Q: What does MN15-L give for Ir4CoAl5 in P4/mmm (remark: other calculations of this phase find no net moment)?
A: The net moment per formula unit is 0.59 μB.

Q: What does PBEsol+D3(BJ) give for U2Cu4Bi5 in I4/mmm, #139 (remark: not the ground state)?
A: The net moment per formula unit is 4.29 μB.

Task: estimate the r²SCAN+rVV10 result for TlIn3I3Br in Pm.
Answer: net moment per formula unit 0.00 μB

Q: What does r2SCAN give for Fe5Ag3PtNi in Pmm2, #25 (remark: another spin order may be lower)?
A: The net moment per formula unit is 16.06 μB.

Task: estimate the r2SCAN result for Fe3B2 in P4/mbm, #127.
Answer: net moment per formula unit 7.19 μB

Q: What does AM05 give for Cr3WTi2C6 in C2/m, #12 (remark: another spin order may be lower)?
A: The net moment per formula unit is 3.81 μB.

Q: What does r²SCAN+rVV10 give for AlZr2Se6 in Pm?
A: The net moment per formula unit is 0.00 μB.

Task: estimate the r2SCAN result for Cs2Sc5Th3As4Te6 in R-3m, #166.
Answer: net moment per formula unit 0.00 μB

Task: estimate the r2SCAN result for NaFe3O6 in R3, #146.
Answer: net moment per formula unit 3.0 μB

Task: estimate the PBEsol result for Cs4IrS3O in P1 (remark: not the ground state).
Answer: net moment per formula unit 2.92 μB

Q: What does r²SCAN+SOC give for Ti3PtAu2 in P4/mmm, #123 (remark: another spin order may be lower)?
A: The net moment per formula unit is 2.84 μB.

Task: estimate the r2SCAN result for NaNi3O6 in C2/m, #12 (remark: the magnetic order is undecided).
Answer: net moment per formula unit 0.00 μB